crystal; space group; theory; result
Cs2MoI2Cl4; I4/mmm; r²SCAN+U+rVV10; "electric field gradient V_zz at Cs 4.22 ×10²¹ V/m²; quadrupole asymmetry parameter for cesium 0.00; Cs quadrupolar coupling constant C_Q (absolute value) 0.350 MHz; highest zero-field quadrupole resonance frequency of the Cs nuclei 0.075 MHz; electric field gradient V_zz at Mo -12.0 ×10²¹ V/m²; quadrupole asymmetry parameter for molybdenum 0.00"
CaMn2O2(PO4)2; Fddd; r²SCAN+U; "electric field gradient V_zz at Ca 4.45 ×10²¹ V/m²; quadrupole asymmetry parameter for calcium 0.66; Ca quadrupolar coupling constant C_Q (absolute value) 4.39 MHz; highest zero-field quadrupole resonance frequency of the Ca nuclei 0.897 MHz; electric field gradient V_zz at Mn -19.8 ×10²¹ V/m²; quadrupole asymmetry parameter for manganese 0.11"
NiSeCl; Pmmn; r²SCAN+rVV10; "electric field gradient V_zz at Ni -4.59 ×10²¹ V/m²; quadrupole asymmetry parameter for nickel 0.04; Ni quadrupolar coupling constant C_Q (absolute value) 18.0 MHz; highest zero-field quadrupole resonance frequency of the Ni nuclei 8.99 MHz; electric field gradient V_zz at Se 8.22 ×10²¹ V/m²; quadrupole asymmetry parameter for selenium 0.37"
Rb2CdNiCl6; R-3m; r²SCAN+U+rVV10; "electric field gradient V_zz at Cd -1.22 ×10²¹ V/m²; quadrupole asymmetry parameter for cadmium 0.05"